DFT results

At the PBEsol+DMFT level, HfNi2P2 (space group P-3m1, no. 164) shows an electronic specific-heat coefficient γ of 11.795 mJ/(mol K²).
According to PBEsol+DMFT, GdPd2In (space group Fm-3m, no. 225) ((001) biaxial strain, ε = +2%) has an electronic specific-heat coefficient γ of 5.520 mJ/(mol K²).
At the PBEsol+DMFT level, Sc5Co4Ga (space group P4/mmm) (+0.8% uniaxial strain along [100]) shows an electronic specific-heat coefficient γ of 20.75 mJ/(mol K²).
At the PBEsol+DMFT level, LiMgLa2Ru2Si4 (space group C222, no. 21) ((001) biaxial strain, ε = +1.5%) shows an electronic specific-heat coefficient γ of 18.51 mJ/(mol K²).
According to PBEsol+DMFT, Ti6O (space group P-31m, no. 162) (uniaxially strained by -2% along [11-20]) has an electronic specific-heat coefficient γ of 14.644 mJ/(mol K²).
According to PBEsol+DMFT, MnFe3Pt2Al6 (space group I4mm, no. 107) has an electronic specific-heat coefficient γ of 64.21 mJ/(mol K²).
At the PBEsol+DMFT level, YMn2Ga2C (space group P4/mmm) (-1% uniaxial strain along [100]) shows an electronic specific-heat coefficient γ of 49.818 mJ/(mol K²).
According to PBEsol+DMFT, Co3Al2 (space group P4/mmm, no. 123) has an electronic specific-heat coefficient γ of 34.990 mJ/(mol K²).
According to PBEsol+DMFT, Nb2Si (space group I4/mcm) has an electronic specific-heat coefficient γ of 4.887 mJ/(mol K²).
According to PBEsol+DMFT, Zn3CuS4 (space group P-43m, no. 215) has an electronic specific-heat coefficient γ of 7.632 mJ/(mol K²).
At the PBEsol+DMFT level, PrNiGe2 (space group Cmcm, no. 63) shows an electronic specific-heat coefficient γ of 4.512 mJ/(mol K²).
According to PBEsol+DMFT, Ti6N2O (space group P-31m) has an electronic specific-heat coefficient γ of 22.842 mJ/(mol K²).
According to PBEsol+DMFT, a (100) slab of Zr3Ta2C5 (around 14 Å thick, {211} surface in the parent cubic setting, substitutional Mo on the outermost Ta sites) has an electronic specific-heat coefficient γ of 9.20 mJ/(mol K²).
At the PBEsol+DMFT level, Ru2Al3 (space group I4/mmm, no. 139) shows an electronic specific-heat coefficient γ of 3.090 mJ/(mol K²).
At the PBEsol+DMFT level, PdPtSi (space group P4/nmm) shows an electronic specific-heat coefficient γ of 1.173 mJ/(mol K²).
At the PBEsol+DMFT level, Ta2V2CN3 (space group Pmm2, no. 25) shows an electronic specific-heat coefficient γ of 9.792 mJ/(mol K²).
According to PBEsol+DMFT, the (100) surface of TbNiSb2 (space group P4/nmm, no. 129) (6.4 Å thick) has an electronic specific-heat coefficient γ of 8.048 mJ/(mol K²).
According to PBEsol+DMFT, NbCd3 (space group Pm-3m, no. 221) has an electronic specific-heat coefficient γ of 4.836 mJ/(mol K²).
At the PBEsol+DMFT level, 5H-BaVO3 shows an electronic specific-heat coefficient γ of 8.525 mJ/(mol K²).
At the PBEsol+DMFT level, the (110) surface of Sc2NiAg (space group P4/mmm, no. 123) (4.5 Å thick) (remark: doubtful: the k-mesh, or the interpolation on it, may be too coarse) shows an electronic specific-heat coefficient γ of 7.924 mJ/(mol K²).
According to PBEsol+DMFT, Co3IrAlGa3 (space group Pmmm) has an electronic specific-heat coefficient γ of 14.840 mJ/(mol K²).
According to PBEsol+DMFT, PtCo3Ni (space group R3m, no. 160) (uniaxially strained by -0.75% along [010]) has an electronic specific-heat coefficient γ of 69.40 mJ/(mol K²).
At the PBEsol+DMFT level, LaMo5 (space group P4/mmm, no. 123) shows an electronic specific-heat coefficient γ of 12.564 mJ/(mol K²).
According to PBEsol+DMFT, Nb4Al3 (space group P6/mmm, no. 191) has an electronic specific-heat coefficient γ of 18.060 mJ/(mol K²).
According to PBEsol+DMFT, Hf4NbN4 (space group I4/m, no. 87) (external pressure of 20 GPa) has an electronic specific-heat coefficient γ of 7.389 mJ/(mol K²).
According to PBEsol+DMFT, RhCo3Ni2Ga6 (space group I4/mmm, no. 139) (biaxially strained by +3% in the (110) plane, cell otherwise fixed) has an electronic specific-heat coefficient γ of 35.06 mJ/(mol K²).
According to PBEsol+DMFT, Co3Ga (space group I4/mmm, no. 139) has an electronic specific-heat coefficient γ of 88.84 mJ/(mol K²).
At the PBEsol+DMFT level, TiIr2Cu (space group I4/mmm) shows an electronic specific-heat coefficient γ of 7.476 mJ/(mol K²).
At the PBEsol+DMFT level, Au3Ni2In (space group P-6m2, no. 187) shows an electronic specific-heat coefficient γ of 16.668 mJ/(mol K²).
At the PBEsol+DMFT level, CoNi3Cu3 (space group Cm, no. 8) shows an electronic specific-heat coefficient γ of 82.18 mJ/(mol K²).
According to PBEsol+DMFT, Zr2CrAu (space group P4/mmm) has an electronic specific-heat coefficient γ of 11.868 mJ/(mol K²).
According to PBEsol+DMFT, TaTiN2 (space group Pmn2_1, no. 31) has an electronic specific-heat coefficient γ of 5.436 mJ/(mol K²).